DFT results

Task: estimate the r2SCAN result for YMgSi2 in Pnma.
Answer: plasma frequency 3.01 eV, Fermi-surface rms average of vF 5.29 ×10⁵ m/s, ρ·λ 29.9 ×10⁻¹⁶ Ω m², minimum unscreened plasma frequency 1.88 eV, highest plasma frequency ωp in any direction 4.37 eV and resistivity–mean free path product along the best axis 15.4 ×10⁻¹⁶ Ω m²

Q: What does r2SCAN give for orthorhombic B4 Re1 Tb1 in Pbam?
A: The average interband ε₂ between 800 and 2500 nm is 21.

Q: What does r²SCAN+rVV10 give for orthorhombic Ca2 Cu1 Sb2 in Cmc2_1?
A: The DOS at EF is 0.51 per eV per atom.

Task: estimate the r²SCAN+U result for BaZnNiF7 in P21/c.
Answer: barium 5p occupation number per atom 6.0, band center ε_5p − E_VBM of occupied Ba states -9.33 eV, zinc 3d occupation number per atom 9.9, band center ε_3d − E_VBM of occupied Zn states -3.01 eV, nickel 3d occupation number per atom 7.9 and band center ε_3d − E_VBM of occupied Ni states -3.30 eV